DFT results

rhombohedral Ba2IrAl2 (R-3m); DFT (r2SCAN); η of the EFG at Ba: 0.00; EFG tensor eigenvalue V_zz for Al: 4.30 ×10²¹ V/m²; η of the EFG at Al: 0.00
cubic Lu(BH4)3 (Fm-3c); DFT (r2SCAN); η of the EFG at H: 0.23; absolute value of the nuclear quadrupole coupling constant of hydrogen: 0.119 MHz; highest pure quadrupole resonance frequency of hydrogen: 0.096 MHz
cubic Cs2NaWCl6 (Fm-3m); r2SCAN+U+rVV10; η of the EFG at W: 0.00; EFG tensor eigenvalue V_zz for Cl: 11.5 ×10²¹ V/m²; η of the EFG at Cl: 0.00; absolute value of the nuclear quadrupole coupling constant of chlorine: 22.6 MHz; highest pure quadrupole resonance frequency of chlorine: 11.3 MHz
cubic Rb2NaVBr6 (Fm-3m); r2SCAN+U+rVV10; η of the EFG at V: 0.00; absolute value of the nuclear quadrupole coupling constant of vanadium: 9.00 MHz; highest pure quadrupole resonance frequency of vanadium: 1.93 MHz; EFG tensor eigenvalue V_zz for Br: 20.1 ×10²¹ V/m²; η of the EFG at Br: 0.19; absolute value of the nuclear quadrupole coupling constant of bromine: 150 MHz
cubic Na3AsSe4 (I-43m); r2SCAN+rVV10; η of the EFG at Se: 0.00
tetragonal HfZr3Pt2 (P4mm); DFT (r2SCAN); η of the EFG at Hf: 0.00
tetragonal Mg2Ir5AlP2 (P4/mbm); DFT (r2SCAN); η of the EFG at P: 0.36
trigonal Sn3Se2S (P-3m1); r2SCAN+rVV10; η of the EFG at Se: 0.00; EFG tensor eigenvalue V_zz for S: -1.41 ×10²¹ V/m²; η of the EFG at S: 0.00; absolute value of the nuclear quadrupole coupling constant of sulfur: 2.37 MHz; highest pure quadrupole resonance frequency of sulfur: 1.19 MHz
cubic La12InSi6 (Im-3); DFT (r2SCAN); η of the EFG at Si: 0.01
orthorhombic Mg2PtIrO8 (Cmmm); DFT (r2SCAN); η of the EFG at Mg: 0.99; absolute value of the nuclear quadrupole coupling constant of magnesium: 1.20 MHz; highest pure quadrupole resonance frequency of magnesium: 0.317 MHz